Simulation summary

RbSc(SeO3)2 (space group P63mc) by DFT-r2SCAN -> hole Frohlich coupling 7.19, mean longitudinal polar phonon 52 meV
SrH<sub>4</sub>P<sub>2</sub>O<sub>6</sub> (space group No. 2) by r2SCAN+rVV10 and r2SCAN -> hole Frohlich coupling 10.4, mean longitudinal polar phonon 54 meV
ordered Mg<sub>0.75</sub>Zn<sub>0.25</sub>Te (space group No. 215) by r2SCAN+rVV10 and r2SCAN -> hole Frohlich coupling 1.06, hole polaron binding 34 meV, hole polaron mass 1.1 m_e, mean longitudinal polar phonon 32 meV
FeAsTe (space group P21/c) by DFT-r2SCAN -> hole Frohlich coupling 0.297, hole polaron binding 12 meV, hole polaron mass 1.3 m_e, mean longitudinal polar phonon 39 meV
strontium vanadium fluoride SrVF<sub>7</sub> (space group No. 11) by DFT-r2SCAN -> hole Frohlich coupling 11.3, mean longitudinal polar phonon 40 meV
Zr<sub>7</sub>O<sub>11</sub>N<sub>2</sub> (space group No. 1) by DFT-r2SCAN -> hole Frohlich coupling 5.60, mean longitudinal polar phonon 74 meV
ZnIn2Te3S (space group P1) by r2SCAN+rVV10 and r2SCAN -> hole Frohlich coupling 0.655, hole polaron binding 16 meV, mean longitudinal polar phonon 24 meV